Q: What does DFT (r2SCAN) give for Ac$_{2}$Al$_{3}$Si in No. 25?
A: The adsorption energy E$_{ads}$ of Cl at the r2SCAN level is -2.433 eV.